| Formula | System | Method | Remark | Result |
|---|---|---|---|---|
| O-Hf glass (33.3 at.% Hf, balance O) | Se at the Hf position (SeHf) | HSE | this method missed its lab check; a learned potential made the glass | SD of vertical charge transition level from E_VBM across defect sites (q: +2 → +1) 0.36 eV; SD of vertical charge transition level from E_VBM across defect sites (q: +1 → 0) 0.34 eV; SD of vertical charge transition level from E_VBM across defect sites (q: -1 → 0) 0.41 eV |
| amorphous Si2N2O | S on N's site | HSE | this method missed its lab check in oxides; a learned potential made the glass; only 3 of 6 sites gave a value | SD of vertical charge transition level from E_VBM across defect sites (q: -1 → 0) 0.50 eV |
| O-Hf-Si-N glass (18.2 at.% Hf, 18.2 at.% Si and 18.2 at.% N, balance O) | Ni at the Si position (NiSi) | HSE | this method missed its lab check in oxides; a learned potential made the glass; only 2 of 6 sites gave a value | SD of vertical charge transition level from E_VBM across defect sites (q: +1 → 0) 0.52 eV; SD of vertical charge transition level from E_VBM across defect sites (q: 0 → +1) 0.57 eV; SD of vertical charge transition level from E_VBM across defect sites (q: -2 → -3) 0.03 eV |
| O-Te glass (33.3 at.% Te, balance O) | Ge at the Te position (GeTe) | HSE | this method missed its lab check; a learned potential made the glass; only 2 of 6 sites gave a value | SD of vertical charge transition level from E_VBM across defect sites (q: -1 → 0) 0.34 eV; SD of vertical charge transition level from E_VBM across defect sites (q: -1 → -2) 0.25 eV; SD of vertical charge transition level from E_VBM across defect sites (q: -2 → -1) 0.06 eV |